Computed values

Within LDA, FePdPt2 [P4/mmm] ([110] axis strained by +1.5%, remaining dimensions unchanged) (remark: doubtful) is found to have a spin polarization ratio near the Fermi energy of -47.03 %.
Within MGGAC, PrNi5 [P6/mmm] (+2.4% biaxial strain in the (0001) plane) (remark: doubtful) is found to have a spin polarization ratio near the Fermi energy of -43.28 % and a maximum local spin moment of 1.851 Bohr magnetons.
Ca2LuRuO6 [P4/mmm] was studied in PBEsol (remark: doubtful), where its spin polarization ratio near the Fermi energy equals 49.78 %.
HfFe2Al [Fm-3m] was studied in LDA (remark: doubtful: the smearing may have much effect on the result), where its spin polarization ratio near the Fermi energy equals -45.77 % and its maximum local spin moment equals 0.366 Bohr magnetons.
Within r2SCAN, Ni5Cu7 [P3m1] (remark: doubtful) is found to have a spin polarization ratio near the Fermi energy of -51.37 %.
Rb2PdCuF6 [Fm-3m] (at the lattice parameters of Rb2PdAgF6) was studied in r2SCAN+rVV10, where its spin polarization ratio near the Fermi energy equals 99.99 % and its maximum local spin moment equals 1.349 Bohr magnetons.
Within LDA, Ag substituting for Co in Co2FeAl [Fm-3m] (12.5% Ag) (remark: doubtful) is found to have a spin polarization ratio near the Fermi energy of -46.73 %.
Within PBEsol, Eu2Zn7Al [P-4m2] (uniaxial strain ε = +1% along [110]) is found to have a spin polarization ratio near the Fermi energy of 55.99 %, a maximum local spin moment of 6.731 Bohr magnetons, an energy relative to the unstrained structure of 0.409 meV/atom and a σ (uniaxial, tension positive) of 0.633 GPa.
Sr4TiCoO8 [Cmmm] was studied in SOGGA, where its spin polarization ratio near the Fermi energy equals -69.61 % and its maximum local spin moment equals 0.706 Bohr magnetons.
Hf3MoZr2C2N4 [Amm2] was studied in r2SCAN (remark: doubtful), where its spin polarization ratio near the Fermi energy equals 5.36 %.
Within PBEsol, In substituting for Mn in Heusler MnCo2Si [Fm-3m] (1 in 8) (remark: doubtful: the average over energy may be far from the value at the Fermi level itself, and can even change the other way) is found to have a spin polarization ratio near the Fermi energy of 53.99 %.
Ru3CoAgAl4 [Fmm2] (+1.2% (001) biaxial strain) was studied in HSE06, where its spin polarization ratio near the Fermi energy equals -12.89 % and its maximum local spin moment equals 2.355 Bohr magnetons.